Compound, Space group, Theory, Remark, Result
GaAl2P2As, No. 119, PET-MAD-S 1.6 (machine-learned potential), -, unit cell volume (12 atoms) 254.4 Å³
CdB2O4, No. 66, HSE06 hybrid DFT, -, volume of the unit cell (Z = 4) 264.0 Å³
hübnerite (MnWO4), -, r2SCAN+rVV10, not the ground state, volume of the unit cell 135.6 Å³; number of formula units Z 2
Sr2PbS3, No. 164, DFT (PBEsol), -, unit cell volume 158.5 Å³; number of atoms in the cell 6
NbW6, C2/m, PET-OMAD-S (machine-learned potential), -, unit cell volume (Z = 2) 223.1 Å³
Cu2CdGeTe4, No. 42, DFT (PBEsol), -, unit cell volume (32 atoms) 897.3 Å³; volume per atom 28.04 Å³
wurtzite ZnS, -, DFT (PBE), -, volume of the conventional unit cell (4 atoms) 80.73 Å³; volume per atom 20.18 Å³
MgNb2N3, No. 194, r2SCAN meta-GGA, -, conventional cell volume (12 atoms) 125.9 Å³; volume per atom 10.49 Å³
GeSi4, No. 160, DFT (PBEsol), -, cell volume V (hexagonal axes) 615.7 Å³; number of formula units Z 6; volume per atom 20.52 Å³
CaGa2Se2Te2, No. 66, DFT (PBEsol), -, cell volume 770.1 Å³; number of atoms in the cell 28; volume per atom 27.51 Å³
Ti5Si3, No. 193, r2SCAN meta-GGA, -, unit-cell volume 245.3 Å³; number of atoms in the cell 16; volume per atom 15.33 Å³
PH4Cl3, No. 36, r2SCAN+D4, -, unit-cell volume (32 atoms) 522.6 Å³; volume per atom 16.33 Å³
In2Ga2P3Sb, No. 6, PET-OMat-S (machine-learned potential), -, unit cell volume (8 atoms) 205.6 Å³
gamma-P3N5, Imm2, DFT (PBEsol), -, cell volume 149.1 Å³; number of atoms in the cell 16
ScPd5P, No. 123, DFT (PBEsol), -, unit cell volume (7 atoms) 105.1 Å³
MoB4, No. 71, MACE-MPA-0 (machine-learned potential), -, volume of the unit cell 86.43 Å³; number of formula units Z 2